With DFT-r2SCAN, we obtain for titanium vanadium boride (Ti$_{3}$V$_{2}$B$_{6}$) [Cmmm] a shear modulus of 225 GPa, a Young's modulus of elasticity of 520 GPa, a Poisson's ratio σ of 0.15, a ρ$_{calc}$ of 4.98 g/cm^3, a K of 250 GPa and a universal anisotropy index (5G_V/G$_{R}$ + K$_{V}$/K$_{R}$ − 6) of 0.11.
Calculations on N on Se's site in Cd4TeSe3 [P-43m] (in the growth that favours it most) with r2SCAN+rVV10 with HSE06 band edges (remark: further charges may be stable) yield a ΔE$_{f}$(q = +3) with the Fermi energy at the VBM of 3.71 eV, a ΔE$_{f}$(q = +2) with the Fermi energy at the VBM of 3.89 eV, a ΔE$_{f}$(q = +1) with the Fermi energy at the VBM of 3.78 eV and a ΔE$_{f}$(q = -1) with the Fermi energy at the VBM of 3.65 eV.
With r2SCAN+rVV10, we obtain for lanthanum yttrium selenide (LaYSe$_{2}$) [R3m] a luminous transmittance of a 10 nm thick film of 67 %, a hyperbolic spectral bandwidth Δ(ħω) of 0.00 eV and a mean imaginary part of the interband dielectric function from 800 to 2500 nm of 35.
With DFT-r2SCAN, we obtain for the Pt-Cu-Zn compound Pt$_{3}$Cu$_{2}$Zn$_{4}$ [C2/m] a L* (CIELAB colour) of 83, a CIELAB a* (+ red, − green) of 2, a yellowness (b*) of 7 and a chroma (C*$_{ab}$) of 8.
Calculations on Ge$_{2}$Bi$_{2}$Se$_{5}$ [Cm] with TM yield a harmonic mean of the directional hole effective masses of 0.376 m0.
Calculations on chalcopyrite ZnSnAs$_{2}$ (-0.8% uniaxial deformation along [001]) with DFT-r2SCAN yield a lowest zone-centre optic mode frequency (negative when imaginary) of 65.60 1/cm.
With r2SCAN+rVV10, we obtain for Y$_{8}$SiTe$_{4}$S$_{3}$ [R-3m] an EFG V$_{zz}$ (Si) of 0.07 ×10²¹ V/m², a η of the EFG at Si of 0.00, an EFG V$_{zz}$ (S) of 0.85 ×10²¹ V/m², a η of the EFG at S of 0.42, an unsigned quadrupole coupling constant (QCC) of S of 1.42 MHz and a highest pure quadrupole resonance frequency of sulfur of 0.729 MHz.
Calculations on a-Ta$_{0.64}$La$_{0.22}$Hf$_{0.14}$O$_{2.21}$ with r2SCAN with HSE06's shift (remark: a learned potential made the glass) yield a computed optical band gap (Tauc) of 4.849 eV and a real part of the refractive index at 633 nm of 2.098.
Calculations on Ca3Pd4Al4 [Immm] with DFT-r2SCAN yield an average Bader volume per Ca atom of 13.5 Å³, an average Bader volume per Pd atom of 31.6 Å³ and an average Bader volume per Al atom of 11.6 Å³.
With DFT-r2SCAN, we obtain for calcium zirconium niobium nitride (Ca$_{2}$ZrNbN$_{4}$) [P2/m] an ε$_{1}$ at 633 nm of 5.1 and an ε″(633 nm) of 0.73.
Calculations on C$_{6}$H$_{11}$Cd$_{2}$Cl$_{5}$N$_{2}$O$_{3}$ [P-1] with r2SCAN+rVV10 yield a band gap pressure coefficient of 60.3 meV/GPa, a computed V(dE_g/dV) of -1.02 eV, a computed V(∂E$_{g}$^dir/∂V) of -1.01 eV and a K of 17.0 GPa.
Calculations on cobalt indium selenide (Co$_{4}$InSe$_{8}$) [F-43m] with DFT-r2SCAN yield a heat of formation of -0.35 eV per atom.
With DFT-r2SCAN, we obtain for BaScMgPt2 [I-4m2] an unscreened free-carrier plasma energy ħω_p of 3.35 eV, a minimum unscreened ħω_p over polarizations of 3.04 eV, a lowest plasmon excitation energy of 7.73 eV, a −ε′/ε″ (633 nm) of 0.28, a solar absorptivity of the opaque material of 46 % and a luminous transmittance of a 10 nm thick film of 42 %.
Calculations on wurtzite AlSb with DFT-r2SCAN yield a ρ$_{calc}$ of 4.19 g/cm^3, a ΔE vs. competing phases of 8 meV atom⁻¹ and a cohesion energy of 3.32 eV per atom. Experimentally, AlSb (F-43m) has a density of 4.26 g/cm³ (300 K) and a cohesive energy of 160 kcal/mol.
With r2SCAN, for the best-conducting or the mean polarisation, we obtain for hafnium molybdenum carbide (Hf$_{2}$Mo$_{2}$C$_{3}$) [C2/m] (remark: above a zero of ε1 at 1.77 eV that is too damped to count) an energy ħω_pl of the lowest plasma resonance (highest-conductivity or mean polarisation) of 22.72 eV.
With r2SCAN+rVV10 shifted to the HSE06 gap, we obtain for Cs3PbHg2Cl9 [P-3m1] a n(E ⊥ c) at 589 nm of 2.15 and a refractive index n$_{c}$ at 589 nm of 2.19.